Simulation summary

Task: estimate the r²SCAN+U result for TiNiY2O6 [P2_1/c, no. 14].
Answer: electron mass (along b) 2.4 m_e, electron mass (at 23° from the normal to the bc plane) 3.5 m_e and electron mass (at 3° from [10−1]) 24 m_e